{"compound": "tetragonal Sr₂NiN₂", "space_group": "I4/mmm", "method": "r²SCAN", "CBM effective mass [m_e]": 5.20}
{"compound": "LiTc2Br8", "space_group": "P1", "method": "r2SCAN+rVV10", "CBM effective mass [m_e]": 5.20}